Calculated properties

Q: What does r2SCAN+rVV10 give for monoclinic C<sub>6</sub>H<sub>10</sub>Br<sub>4</sub>FeN<sub>2</sub> (space group #11)?
A: The field gradient Vzz (N) is -4.83 ×10²¹ V/m², the field gradient's asymmetry (N) is 0.24, the quadrupole coupling size (N) is 2.39 MHz, the highest NQR line (N) is 1.94 MHz, the field gradient Vzz (Fe) is 4.42 ×10²¹ V/m² and the field gradient's asymmetry (Fe) is 0.09.

Q: What does r2SCAN give for trigonal Ni<sub>3</sub>Zn<sub>2</sub>Al (space group #164)?
A: The field gradient Vzz (Zn) is -0.20 ×10²¹ V/m², the field gradient's asymmetry (Zn) is 0.00, the quadrupole coupling size (Zn) is 0.585 MHz, the highest NQR line (Zn) is 0.175 MHz, the field gradient Vzz (Al) is 0.21 ×10²¹ V/m² and the field gradient's asymmetry (Al) is 0.00.

Q: What does r2SCAN+rVV10 give for rhombohedral TlCu<sub>3</sub>Te<sub>3</sub> (space group #148)?
A: The field gradient Vzz (Te) is -6.71 ×10²¹ V/m² and the field gradient's asymmetry (Te) is 0.61.

Q: What does r2SCAN+rVV10 give for monoclinic Tl<sub>3</sub>Ca<sub>2</sub>PaS<sub>6</sub> (space group #12)?
A: The field gradient Vzz (Ca) is 0.88 ×10²¹ V/m², the field gradient's asymmetry (Ca) is 0.40, the quadrupole coupling size (Ca) is 0.871 MHz, the highest NQR line (Ca) is 0.184 MHz, the field gradient Vzz (Pa) is 4.82 ×10²¹ V/m² and the field gradient's asymmetry (Pa) is 0.74.

Task: estimate the r2SCAN result for monoclinic Ag<sub>2</sub>AuF<sub>6</sub> (space group #14).
Answer: field gradient Vzz (Ag) 9.09 ×10²¹ V/m²

Q: What does r2SCAN give for Ca2RuRhGe2 (space group P-4m2)?
A: The field gradient Vzz (Ca) is -0.96 ×10²¹ V/m², the field gradient's asymmetry (Ca) is 0.22, the quadrupole coupling size (Ca) is 0.945 MHz, the highest NQR line (Ca) is 0.202 MHz, the field gradient Vzz (Ru) is 3.33 ×10²¹ V/m² and the field gradient's asymmetry (Ru) is 0.00.

Task: estimate the r2SCAN result for tetragonal Ta<sub>5</sub>VW<sub>2</sub> (space group #139).
Answer: field gradient Vzz (V) 1.22 ×10²¹ V/m², field gradient's asymmetry (V) 0.05, quadrupole coupling size (V) 1.54 MHz, highest NQR line (V) 0.330 MHz, field gradient Vzz (W) -3.61 ×10²¹ V/m² and field gradient's asymmetry (W) 0.27

Task: estimate the r2SCAN+U result for monoclinic ULi₂KBr₆ (space group C2/c).
Answer: field gradient Vzz (K) 0.94 ×10²¹ V/m², field gradient's asymmetry (K) 0.79, quadrupole coupling size (K) 1.37 MHz, highest NQR line (K) 0.752 MHz, field gradient Vzz (Li) -0.014 ×10²¹ V/m² and field gradient's asymmetry (Li) 0.95